Calculated properties

Q: What does r²SCAN give for Hf2MoIr (space group P4/mmm)?
A: The E_form is -0.63 eV atom⁻¹.

Q: What does r2SCAN+rVV10 give for Rb₂AuF (space group No. 62)?
A: The NN Rb–F separation is 2.67 Å and the NN Rb–Au separation is 3.45 Å.